{"compound": "La₂InSn", "space_group": "P4/mmm", "method": "GGA-PBEsol", "D(E) averaged from about 0.2 eV below to about 0.2 eV above E_F [states/eV per atom]": 0.775, "average band velocity magnitude at E_F [10⁵ m/s]": 3.358, "shear modulus (VRH average) [GPa]": 28.98, "Young's modulus (Voigt–Reuss–Hill average) [GPa]": 73.94, "C11 [GPa]": 85.77, "C12 [GPa]": 54.58}
{"compound": "Hf₃Ni", "space_group": "P4/mmm", "method": "r²SCAN", "D(E) averaged from about 0.2 eV below to about 0.2 eV above E_F [states/eV per atom]": 0.991, "average band velocity magnitude at E_F [10⁵ m/s]": 2.875, "Drude plasma energy ħω_p averaged over directions [eV]": 3.958, "ab-plane unscreened plasma frequency [eV]": 4.050, "unscreened plasma frequency along c [eV]": 3.768, "bulk resistivity × MFP, directional mean [10⁻¹⁶ Ω m²]": 11.35}
{"compound": "TaAs", "space_group": "P-62m", "method": "SG4", "D(E) averaged from about 0.2 eV below to about 0.2 eV above E_F [states/eV per atom]": 0.433}
{"compound": "TiNb₂Si₂", "space_group": "P4/mbm", "system": "(001) biaxial strain, ε = -2.25%", "method": "TPSS", "D(E) averaged from about 0.2 eV below to about 0.2 eV above E_F [states/eV per atom]": 0.278}
{"compound": "MnAl", "system": "(100) film, about 8 Å thick (on the ordered crystal's own axes), with In for the outermost Al", "method": "MS-PBEl", "D(E) averaged from about 0.2 eV below to about 0.2 eV above E_F [states/eV per atom]": 0.753, "near-E_F spin polarization [%]": -38.98, "maximum site-projected spin moment [μ_B]": 2.977}
{"compound": "C15 TiCo₂", "space_group": "Fd-3m", "system": "(110) biaxial strain, ε = +2%", "method": "HSE12", "D(E) averaged from about 0.2 eV below to about 0.2 eV above E_F [states/eV per atom]": 0.655, "strain energy per atom [meV atom⁻¹]": 0.400, "average in-plane stress (tensile positive) [GPa]": 5.471}
{"compound": "Y₃PdIn₅", "space_group": "P-62m", "system": "+0.75% strain applied along the [1-100] axis", "method": "GGA-PBEsol", "D(E) averaged from about 0.2 eV below to about 0.2 eV above E_F [states/eV per atom]": 0.315, "strain energy per atom [meV atom⁻¹]": 0.429, "uniaxial tensile stress (negative in compression) [GPa]": 0.757}
{"compound": "MgYAu₂", "space_group": "Fm-3m", "method": "SCAN+rVV10", "D(E) averaged from about 0.2 eV below to about 0.2 eV above E_F [states/eV per atom]": 0.451, "average band velocity magnitude at E_F [10⁵ m/s]": 8.624}
{"compound": "TiPdNiAl", "space_group": "F-43m", "method": "LDA (VWN)", "D(E) averaged from about 0.2 eV below to about 0.2 eV above E_F [states/eV per atom]": 0.866, "average band velocity magnitude at E_F [10⁵ m/s]": 2.920}
{"compound": "rutile WO₂", "system": "(100) biaxial strain, ε = -0.5%", "method": "r²SCAN", "D(E) averaged from about 0.2 eV below to about 0.2 eV above E_F [states/eV per atom]": 0.289, "strain energy per atom [meV atom⁻¹]": 0.734, "average in-plane stress (tensile positive) [GPa]": -1.938}
{"compound": "Hf₂Sn", "space_group": "I4/mcm", "system": "constrained to the Hf₂Ge lattice", "method": "r2SCAN+rVV10+SOC", "D(E) averaged from about 0.2 eV below to about 0.2 eV above E_F [states/eV per atom]": 0.291}
{"compound": "FeIr₈", "space_group": "I4/mmm", "method": "HSE", "D(E) averaged from about 0.2 eV below to about 0.2 eV above E_F [states/eV per atom]": 0.687, "near-E_F spin polarization [%]": 14.90, "maximum site-projected spin moment [μ_B]": 3.578}